Simulation summary

Compound & Symmetry & Method & Highest magnetic moment on any atom [Bohr magnetons] & Volume magnetization μ$_{0M}$ [T] & Absolute spin polarisation at the Fermi level [%] & Lowest energy among non-FM spin configurations, referenced to FM [meV per magnetic atom] \\
\hline
Li$_2$Fe$_3$Ni$_9$Si$_4$P$_3$ & P-6 & r²SCAN & 2.43 & 0.00 & 0.0 & -9 \\